Computed values

We ran r²SCAN on tetragonal WMgSr₂O₆ and found that its formation energy relative to the convex hull is 0.0 meV/atom, its cohesive energy is 6.05 eV atom⁻¹, its density ρ is 6.44 g/cm^3 and its ΔH_f (incl. SOC) is -3.013 eV atom⁻¹. When AlGa₂BiS₆ (space group C2/c, #15) is calculated with r²SCAN, the formation energy relative to the convex hull is 107 meV/atom, the cohesive energy is 3.65 eV atom⁻¹, the density ρ is 4.03 g/cm^3 and the ΔH_f (incl. SOC) is -0.685 eV atom⁻¹. We ran r²SCAN on La2Bi2Ti3O12 (space group I4/mmm) and found that its formation energy relative to the convex hull is 2 meV/atom, its cohesive energy is 6.17 eV atom⁻¹, its density ρ is 7.12 g/cm^3 and its ΔH_f (incl. SOC) is -2.936 eV atom⁻¹. We ran r²SCAN on RbBC₄N₄ (space group I4₁/a, #88) and found that its formation energy relative to the convex hull is 393 meV/atom, its cohesive energy is 5.69 eV atom⁻¹ and its density ρ is 1.79 g/cm^3. Experiment gives RbBC4N4 (I41/a) a density of 1.764 g/cm³ (tetragonal, calculated from X-ray cell). We ran r²SCAN+rVV10 on C₉H₁₉O₅P (space group P1̄, #2) and found that its formation energy relative to the convex hull is 111 meV/atom, its cohesive energy is 4.37 eV atom⁻¹ and its density ρ is 1.54 g/cm^3. When C₁₀H₁₃Cl₃S₂Se (space group P1̄, #2) is calculated with r²SCAN+rVV10, the formation energy relative to the convex hull is 103 meV/atom, the cohesive energy is 4.29 eV atom⁻¹ and the density ρ is 1.80 g/cm^3. We ran r²SCAN on V₂Ru₂Ba₆Na₂O₁₇ (space group P6₃/mmc, #194) and found that its formation energy relative to the convex hull is 0.0 meV/atom, its cohesive energy is 5.52 eV atom⁻¹ and its density ρ is 5.46 g/cm^3. When ScCe₂Na₃Se₆ (space group C2/m, #12) is calculated with r²SCAN+rVV10, the formation energy relative to the convex hull is 20 meV/atom, the cohesive energy is 4.60 eV atom⁻¹ and the density ρ is 4.65 g/cm^3. We ran r²SCAN on HgBiK₂O₄ (space group C2, #5) and found that its formation energy relative to the convex hull is 85 meV/atom, its cohesive energy is 3.11 eV atom⁻¹, its density ρ is 6.38 g/cm^3 and its ΔH_f (incl. SOC) is -1.080 eV atom⁻¹. We ran r²SCAN+rVV10 on Rb₂Cs₄SbAs (space group P6̄m2, #187) and found that its formation energy relative to the convex hull is 16 meV/atom, its cohesive energy is 1.83 eV atom⁻¹, its density ρ is 3.87 g/cm^3 and its ΔH_f (incl. SOC) is -0.501 eV atom⁻¹. We ran r²SCAN on Ag₂CaSrF₆ (space group P2₁/c, #14) and found that its formation energy relative to the convex hull is 94 meV/atom, its cohesive energy is 4.40 eV atom⁻¹ and its density ρ is 4.75 g/cm^3. We ran r²SCAN on Cr₅KS₈ (space group C2/m, #12) and found that its formation energy relative to the convex hull is 0.0 meV/atom, its cohesive energy is 4.14 eV atom⁻¹ and its density ρ is 3.55 g/cm^3. We ran r²SCAN+rVV10 on FrCl (space group Pm3̄m, #221) and found that its formation energy relative to the convex hull is 0.0 meV/atom, its density ρ is 5.91 g/cm^3 and its ΔH_f (incl. SOC) is -2.267 eV atom⁻¹. When NbMnO₃F (space group P2₁/m, #11) is calculated with r²SCAN+U, the formation energy relative to the convex hull is 35 meV/atom and the density ρ is 4.61 g/cm^3. We ran r²SCAN+rVV10 on C₁₀H₁₄Cl₂F₅N₃Ti (space group C2/c, #15) and found that its formation energy relative to the convex hull is 392 meV/atom, its cohesive energy is 4.46 eV atom⁻¹ and its density ρ is 1.78 g/cm^3. When ZrInTlBr₆ (space group P3̄1c, #163) is calculated with r²SCAN+rVV10, the formation energy relative to the convex hull is 61 meV/atom, the cohesive energy is 3.45 eV atom⁻¹, the density ρ is 4.58 g/cm^3 and the ΔH_f (incl. SOC) is -1.219 eV atom⁻¹. When CsTmCdTe3 (space group Cmcm) is calculated with r²SCAN+rVV10 (remark: 4f levels left out), the formation energy relative to the convex hull is 0.0 meV/atom, the density ρ is 6.08 g/cm^3 and the ΔH_f (incl. SOC) is -1.268 eV atom⁻¹. Measurements on CsTmCdTe3 (Cmcm) find a density of 6.036 g/cm³ (orthorhombic, X-ray density). When C₄H₆N₄O₂ (space group Cmcm, #63) is calculated with r²SCAN+rVV10, the formation energy relative to the convex hull is 77 meV/atom, the cohesive energy is 4.79 eV atom⁻¹ and the density ρ is 1.73 g/cm^3. When BaAgCs₂Br₅ (space group Cmc2₁, #36) is calculated with r²SCAN+rVV10, the formation energy relative to the convex hull is 41 meV/atom, the cohesive energy is 3.42 eV atom⁻¹ and the density ρ is 4.41 g/cm^3. We ran r²SCAN+rVV10 on YICl (space group C2/m, #12) and found that its formation energy relative to the convex hull is 44 meV/atom, its cohesive energy is 4.30 eV atom⁻¹, its density ρ is 4.44 g/cm^3 and its ΔH_f (incl. SOC) is -1.917 eV atom⁻¹. When VSn₂TlBr₈ (space group P1̄, #2) is calculated with r²SCAN+U+rVV10, the formation energy relative to the convex hull is 54 meV/atom, the density ρ is 5.01 g/cm^3 and the ΔH_f (incl. SOC) is -0.875 eV atom⁻¹. We ran r²SCAN on Rb3KBi2O5 (space group Cm) and found that its formation energy relative to the convex hull is 34 meV/atom, its cohesive energy is 3.43 eV atom⁻¹, its density ρ is 5.05 g/cm^3 and its ΔH_f (incl. SOC) is -1.391 eV atom⁻¹. We ran r²SCAN+rVV10 on ErTlGeBr₆ (space group P312, #149) (remark: 4f levels left out) and found that its formation energy relative to the convex hull is 28 meV/atom, its density ρ is 4.96 g/cm^3 and its ΔH_f (incl. SOC) is -1.312 eV atom⁻¹. When K6Pd3Br4Cl8 (space group Amm2) is calculated with r²SCAN+rVV10, the formation energy relative to the convex hull is 1 meV/atom, the cohesive energy is 3.23 eV atom⁻¹ and the density ρ is 3.12 g/cm^3. We ran r²SCAN+U on RbK2Ni2F7 (space group I4/mmm) and found that its formation energy relative to the convex hull is 4 meV/atom and its density ρ is 3.97 g/cm^3. When NpScLi₂F₈ (space group C2, #5) is calculated with r²SCAN, the formation energy relative to the convex hull is 40 meV/atom, the cohesive energy is 5.39 eV atom⁻¹, the density ρ is 5.21 g/cm^3 and the ΔH_f (incl. SOC) is -3.809 eV atom⁻¹. When ordered Ba₀.₂Sr₀.₃Ca₀.₅ (space group C2/c, #15) is calculated with r²SCAN, the formation energy relative to the convex hull is 42 meV/atom, the cohesive energy is 1.95 eV atom⁻¹ and the density ρ is 2.35 g/cm^3. When HfEuS₃ (space group Pnma, #62) is calculated with r²SCAN, the formation energy relative to the convex hull is 0.0 meV/atom, the cohesive energy is 5.57 eV atom⁻¹, the density ρ is 6.28 g/cm^3 and the ΔH_f (incl. SOC) is -2.090 eV atom⁻¹. We ran r²SCAN+rVV10 on InSrSe₂ (space group P1, #1) and found that its formation energy relative to the convex hull is 113 meV/atom, its cohesive energy is 3.91 eV atom⁻¹ and its density ρ is 4.76 g/cm^3. We ran r²SCAN+U on MnLa₃O₆ (space group Cmc2₁, #36) and found that its formation energy relative to the convex hull is 84 meV/atom and its density ρ is 5.91 g/cm^3. We ran r²SCAN+U on PtCuLa₄Ba₂O₁₀ (space group Cmmm, #65) and found that its formation energy relative to the convex hull is 0.0 meV/atom, its density ρ is 7.42 g/cm^3 and its ΔH_f (incl. SOC) is -2.971 eV atom⁻¹. When Cs2InAcBr6 (space group P21/c) is calculated with r²SCAN+rVV10, the formation energy relative to the convex hull is 67 meV/atom, the cohesive energy is 3.58 eV atom⁻¹, the density ρ is 4.33 g/cm^3 and the ΔH_f (incl. SOC) is -1.880 eV atom⁻¹.